Calculated properties

At the r2SCAN+SOC level, Cu2HgPbSe4 (space group I-42m) shows a volume of the unit cell of 406.4 Å³ and a number of formula units Z of 2.
According to SevenNet-l3i5 (machine-learned potential), PtNb2Zr3 (space group Cmmm) has a volume of the unit cell (Z = 2) of 239.6 Å³.
At the r2SCAN+rVV10 level, Ga3S4 (space group C2/m) shows a volume of the unit cell (84 atoms) of 1965 Å³.
According to PET-OMAD-S (machine-learned potential), La5YSb6 (space group C2/m) has a volume of the unit cell of 795.7 Å³, a number of atoms in the cell of 24 and a volume per atom of 33.15 Å³.
At the r2SCAN level, Al2InNAs2 (space group Imm2) shows a volume of the unit cell of 236.2 Å³ and a number of formula units Z of 2.
According to r2SCAN, Li4VO4F (space group Cc) has a volume of the unit cell (40 atoms) of 440.0 Å³ and a volume per atom of 11.00 Å³.
According to rVV10, ZrTe3 (space group P21/m) has a volume of the unit cell of 243.8 Å³ and a number of formula units Z of 2.
At the BLYP level, Al4SbAs3 (space group P-43m) shows a volume of the unit cell of 209.6 Å³, a number of formula units Z of 1 and a volume per atom of 26.20 Å³.
According to r2SCAN+rVV10, ordered HgTe0.2Se0.8 (space group R3m) has a volume of the unit cell (hexagonal axes, 30 atoms) of 903.0 Å³.
According to SevenNet-l3i5 (machine-learned potential), NiPt2Co2Fe5 (space group P4mm) has a volume of the unit cell (Z = 1) of 122.6 Å³.
According to optB88-vdW, molybdic oxide (space group Ama2) has a volume of the unit cell (16 atoms) of 245.9 Å³ and a volume per atom of 15.37 Å³.
According to PET-OMat-S (machine-learned potential), TaPtIn (space group F-43m) has a volume of the unit cell (Z = 4) of 245.9 Å³ and a volume per atom of 20.49 Å³.